At the PBEsol level, TiNbO4 (space group I-4m2) (+1% uniaxial strain along [001]) shows a mean transverse strain of -0.262 %.
At the PBEsol level, tetragonal AlZn$_7$Eu$_2$ (space group P$\bar{4}$m2, no. 115) (+2% uniaxial strain along [110]) shows a mean transverse strain of -0.630 %.
At the r2SCAN level, tetragonal Ta$_7$Ti (space group P4/mmm, no. 123) (+2% uniaxial strain along [001]) shows a mean transverse strain of -0.779 %.